Simulation summary

* ordered AlP₀.₅As₀.₂₅Sb₀.₂₅ in R3m, at a pressure of 2 GPa: HSE06 theoretical smallest direct gap 1.459 eV
* Mg₂Pd₃Ga intermetallic in P-3m1, at the lattice parameters of Mg₂Pd₃Sn: r2SCAN+D3(BJ)-ATM density of states within about 0.2 eV of the Fermi level 0.389 states/eV per atom
* BeLi₂SiSe₄ in Pc: r2SCAN electrons' distance to the next band at their edge 0.72 eV, holes' least distance to the next band, among the states near their edge 0.05 eV, hole mass in the lightest direction 0.41 mₑ, hole mass in the heaviest direction 2.87 mₑ, distance from the holes' edge to the other spin's 0.00 eV, holes' distance to the next band at their edge 0.13 eV
* ordered Ir₂Te₁.₂₅S₁.₇₅ in P1, under biaxial strain of +2.4% in the (001) plane: LAK median energy of the optical transitions 2.311 eV, energy relative to the unstrained cell 17.21 meV/atom, mean in-plane stress, positive in tension 5.557 GPa
* film of Ba₂NF (10-14) on orthorhombic BaTiO₃ (100): r2SCAN+rVV10 with HSE06 band edges valence offset (film less substrate) 1.87 eV, conduction offset (film less substrate) 0.20 eV
* CrSnF₄ (chromium tin fluoride) in I4₁md: r2SCAN+U magnetisation 0.50 T
* BiVO₃ (bismuth vanadium oxide) in P2₁/c: HSE06 theoretical band gap 2.49 eV
* TaMo6 in R-3, (11-20) surface, 17.6 Å film: HSE06 work function 4.23 eV
* VCoNi2Si5 in Imm2: r2SCAN+rVV10 formation energy -0.42 eV/atom
* ordered Ba₀.₅Sr₀.₅Pt₂Sn in P-6m2: r2SCAN resistivity times mean free path along worst axis 118 ×10⁻¹⁶ Ω m²
* Sc₆TeO₁₂ in R-3, at a pressure of 12 GPa: TM onset of strong absorption (10 per μm) 5.034 eV, reflectance at 589 nm 14.21 %, refractive index at 589 nm 2.210, extinction coefficient at 589 nm 0.000, refractive index at 193 nm 2.856, extinction coefficient at 193 nm 1.040
* La₅Si (lanthanum silicide) in Cmmm: r2SCAN+D3(BJ)-ATM formation energy -0.19 eV/atom
* Na₃TcF₈ (sodium technetium fluoride) in Pm-3m: r2SCAN shifted to the HSE06 gap onset of direct absorption at 10 per μm 4.26 eV, direct absorption at 589 nm 0.00 per μm, efficiency of an ideal solar cell 0.5 μm thick by direct absorption 0.0 %
* CrMnAl₂ intermetallic in P4/mmm: PET-OMat-S (machine-learned potential) bulk modulus 113 GPa
* Zr₂Pb₂C (zirconium lead carbide) in P-3m1: r2SCAN formation energy -0.50 eV/atom
* TiNb₂Pt₄Al intermetallic in R-3m: optB88-vdW (remark: doubtful: it includes the strain energy of another functional's geometry) formation energy -0.66 eV/atom
* Rb₃Mn₂Cl₈ (rubidium manganese chloride) in C2/m: r2SCAN+U+rVV10 states at the Fermi level 0.30 per eV per atom
* SnB₂S₄ in Cccm, electrons: HSE06+SOC highest power factor over relaxation time (300 K) 13 ×10¹⁰ W/(m K² s), highest power factor over relaxation time (600 K) 29 ×10¹⁰ W/(m K² s), highest power factor over relaxation time (900 K) 40 ×10¹⁰ W/(m K² s)
* BaLaCuSi₃ (barium lanthanum copper silicide) in Fmmm: r2SCAN unscreened plasma energy of free electrons 2.31 eV, least unscreened plasma energy over polarisations 1.79 eV, lowest plasmon 12.34 eV, sunlight absorbed by an opaque piece 56 %, daylight through a 10 nm film 31 %, width of hyperbolic range 0.00 eV
* amorphous C₆₁Si₃₉ (ρ = 2.719 g/cm³): r2SCAN+rVV10 (remark: a learned potential made the glass) Young's modulus 273 GPa, mean bond length 1.848 Å, formation energy 0.372 eV/atom, pressure -6.4 GPa
* Y₃MoO₆ (yttrium molybdenum oxide) in R-3: Boltzmann equation in r2SCAN+U mean width of the phonons, as a share of their frequency, in r2SCAN+U at 300 K 1.1 %
* inverse perovskite SnSr₃O, Si at the Sn position (Si_{Sn}), 1 out of 7: rev-vdW-DF2 (remark: doubtful: it includes the strain energy of another functional's geometry) substitution energy 1.13 eV
* CoCu₂Sr₂O₂Se₂ in I4/mmm: r2SCAN mean Bader charge (Sr) 1.53 e, mean Bader charge (Cu) 0.34 e, mean Bader charge (Co) 1.17 e, mean Bader charge (O) -1.39 e, mean Bader charge (Se) -1.06 e
* BaPbSnBr6 in P42nm: r2SCAN+rVV10 field gradient Vzz (Ba) 4.04 ×10²¹ V/m², field gradient's asymmetry (Ba) 0.22, quadrupole coupling size (Ba) 23.1 MHz, highest NQR line (Ba) 11.6 MHz, field gradient Vzz (Pb) -4.69 ×10²¹ V/m², field gradient's asymmetry (Pb) 0.70